* Sr2Sc2O5 [C2/m], at 5 GPa: rigid-ion Morse (force field) volume 13.5 Å3/atom
* SrCu4P3 [P4/mmm]: r²SCAN Vzz(Sr) 0.13 ×10²¹ V/m², asymmetry parameter η of the Sr EFG tensor 0.00, modulus of the strontium nuclear quadrupole coupling e²Qq/h 0.937 MHz, maximum strontium nuclear quadrupole resonance (NQR) frequency 0.156 MHz, Vzz(Cu) 0.78 ×10²¹ V/m², asymmetry parameter η of the Cu EFG tensor 0.44
* Mo2TeSe3 [Pm]: r²SCAN+rVV10 total solar absorptance of an opaque surface 60 %, T_lum (film thickness 10 nm) 38 %, spectral width of the hyperbolic regime 0.00 eV, ⟨ε2^inter⟩ (800–2500 nm) 13
* B2 ruthenium aluminide: r²SCAN Ru RMS displacement per axis at 298 K 0.059 Å, Al RMS displacement per axis at 298 K 0.070 Å
* Na3LiAg4F8 [C2/m]: r²SCAN shifted to the HSE06 gap refractive index at 589 nm normal to the ab plane 1.65, index of refraction for b-polarized light (589 nm) 1.67, a-axis refractive index at 589 nm 1.68
* ordered In0.4Al0.6P [Imm2]: GGA-PBEsol me* 0.33 mₑ
* Cd3TeO6 [R-3], electrons: r²SCAN + SOC peak thermoelectric power factor per relaxation time at 300 K 2.0 ×10¹⁰ W/(m K² s), peak thermoelectric power factor per relaxation time at 600 K 5.6 ×10¹⁰ W/(m K² s), peak thermoelectric power factor per relaxation time at 900 K 10 ×10¹⁰ W/(m K² s)
* LiNi3C [Pm-3m]: MS-PBEl electronic density of states near the Fermi level (within about 0.2 eV) 0.664 states/eV per atom, near-EF spin polarization 49.34 %, largest atomic spin magnetic moment 0.277 μ_B
* K4PuO5 [P-1]: r²SCAN me* 36.00 mₑ
* gallium selenide, ultrathin sheet, bilayer, parallel stacking, Se above subsurface Se: rev-vdW-DF2 binding energy per unit area between the two layers 0.232 J/m2
* Ba2ZnAl [R3m], (11-20) surface, 6.7 Å film: BEEF-vdW electron work function 2.84 eV
* anatase titanium dioxide, Nb_Ti–H_i: r²SCAN binding energy (> 0 is attractive) for Nb_Ti (q = +1) + H_i (q = +1) -> (Nb_Ti-H_i) (q = +2) -0.14 eV
* Ti2IrZn [P4/mmm]: r²SCAN (remark: metallic, and in good metals electrons carry most of the heat) B/G ratio 3.23, longitudinal sound velocity vL 5.10 km s⁻¹, transverse sound velocity 2.39 km s⁻¹, Debye sound velocity vD 2.69 km s⁻¹, Debye temperature 325 K, minimum phonon thermal conductivity 0.90 W/m·K
* Hf4Ge2CN [P-3m1]: r²SCAN bare conduction-electron plasma energy Ep 5.46 eV, smallest eigenvalue of the unscreened plasma frequency tensor 4.01 eV, energy of the lowest plasmon mode 19.53 eV, plasmonic FOM (−Re ε/Im ε) at 633 nm 0.05, total solar absorptance of an opaque surface 41 %, T_lum (film thickness 10 nm) 27 %
* La3SnSi [I4/mcm]: r²SCAN+rVV10 K0 53 GPa
* CuAu-type In0.5Ga0.5As, Zn_Ga–Zn_Ga, chemically ordered alloy: r²SCAN binding energy (> 0 is attractive) for Zn_Ga (q = -1) + Zn_Ga (q = -1) -> (Zn_Ga-Zn_Ga) (q = -2) -0.28 eV
* Mg2TiTa2O8 [C2/c]: r²SCAN+U net magnetization 0.00 μB per atom
* ScCu2Zn2 [I4/mmm]: r²SCAN reflectance trough wavelength 450 nm, reflectivity at the dip 46 %
* Si3Ge2Sn [I-4m2]: GFN1-xTB (tight binding) lowest q = 0 optical phonon frequency ν_opt (minus sign if imaginary) 50.35 1/cm
* HgAl2SiSb4 [I-4], (110) surface: r²SCAN (remark: may be polar) surface formation energy 0.55 J/m2
* SrYMg4Pd2 [Amm2]: HSE volume 23.5 Å3/atom
* Ag3VTe4 [P-43m]: RS-DDH computed minimum direct band gap 1.531 eV
* Zr5CuBi3 [P6_3/mcm]: r²SCAN (remark: metallic, and in good metals electrons carry most of the heat) electronic heat conductivity λe at 300 K by the Wiedemann–Franz–Lorenz law 15 W/m·K, B/G ratio 1.78, longitudinal sound velocity vL 4.49 km s⁻¹, transverse sound velocity 2.55 km s⁻¹, Debye sound velocity vD 2.83 km s⁻¹, Debye temperature 301 K, minimum phonon thermal conductivity 0.68 W/m·K
* LaIn3 [P63/mmc]: r²SCAN intensity reflection coefficient at 450 nm 67 %, intensity reflection coefficient at 550 nm 72 %, intensity reflection coefficient at 633 nm 73 %, intensity reflection coefficient at 650 nm 73 %